We ran DFT-r2SCAN on Hf3RhC (Cmcm, No. 63) and found that its plasma frequency ωp is 2.73 eV, its rms Fermi velocity ⟨v_F²⟩^(1/2) is 2.20 ×10⁵ m/s, its ρ0λ product is 16.2 ×10⁻¹⁶ Ω m², its lowest free-carrier plasma energy is 2.02 eV, its maximum plasma energy ħω_p is 3.47 eV and its electrical resistivity times electron mean free path (ρ·λ) for transport along the best axis is 11.0 ×10⁻¹⁶ Ω m².
We ran r2SCAN+U on CuNi9O10 (P-1, No. 2) and found that its occupation n_3d per Cu atom is 9.3, its centre of gravity of the occupied Cu 3d states with respect to the top of the valence band is -2.53 eV, its occupation n_3d per Ni atom is 8.2, its centre of gravity of the occupied Ni 3d states with respect to the top of the valence band is -3.64 eV, its occupation n_2p per O atom is 5.2 and its centre of gravity of the occupied O 2p states with respect to the top of the valence band is -4.23 eV.
We ran DFT-r2SCAN on sillenite-type bismuth silicon oxide and found that its avg. on-site spring constant k of Bi is 225 N/m, its avg. on-site spring constant k of Si is 662 N/m and its avg. on-site spring constant k of O is 171 N/m.
We ran r2SCAN shifted to the HSE06 gap on Cd3O2(SO4) (P-1, No. 2) and found that its threshold energy for direct absorption of 1 per micrometer is 3.37 eV, its calculated absorption onset energy minus bandgap is 0.21 eV, its threshold energy for direct absorption of 10 per micrometer is 4.80 eV, its 589 nm absorption coefficient due to k-conserving transitions is 0.00 per μm and its limiting efficiency of a 0.5-micrometre-thick solar cell based on the direct absorption spectrum is 1.6 %.
We ran DFT-r2SCAN on the LiCa2InGe2 (100) surface (Pnma, No. 62) (terminated by LiCa over CaIn, from the bulk band edges) and found that its VBM depth below vacuum is 2.19 eV.
We ran r2SCAN+rVV10 on Rb2Y2HfSe6 (C2/m, No. 12) and found that its electron DOS effective mass is 0.96 m_e, its Nc at room temperature is 2.4e+19 cm^-3, its E_CB2 − E_CB1 is 0.30 eV, its effective mass of holes is 0.69 m_e, its density of states effective mass of holes is 1.5 m_e and its hole effective density of states (Nv) at room temperature is 4.6e+19 cm^-3.
We ran r2SCAN+rVV10 on C10H11BrO3 (Cc) and found that its main component Vzz of the EFG tensor at Br is 73.9 ×10²¹ V/m², its Br quadrupolar asymmetry parameter ηQ is 0.02, its unsigned quadrupole coupling constant (QCC) of Br is 551 MHz and its maximum bromine nuclear quadrupole resonance (NQR) frequency is 276 MHz.
When PbSn(PO4)2 (P21/c, No. 14) is calculated with DFT-r2SCAN, the electron effective mass m* is 1.70 m_e.
When GdBiO4 (C2/c, No. 15) (300 K) is calculated with DFT-r2SCAN, the third-order anharmonic force in classically sampled thermal configurations as a percent of the harmonic force is 16, the % of heat-carrying phonon scattering from 4ph processes is 5 and the coherences' conductivity κC as a percentage of total lattice thermal conductivity is 7.
When Pd2PtSb4 (C2/m, No. 12) is calculated with DFT-r2SCAN, the ρλ figure of merit along the worst transport axis is 28.6 ×10⁻¹⁶ Ω m².
We ran r2SCAN+rVV10 with HSE06 band edges on Br on S's site in Al4(P2S6)3 (C2) (site 4c at 0.08 0.02 0.76, in the growth that favours it most) and found that its ΔHf (EF = E_VBM + Eg/2) is 1.43 eV.
When hydrogen at an interstitial site (H_{i}) in cation-ordered rock-salt lithium orthoniobate (at the defect's most favorable μ limit) is calculated with r2SCAN with HSE06 band edges (remark: further charges may be stable), the ΔHf (EF = E_VBM + Eg/2) is 0.64 eV.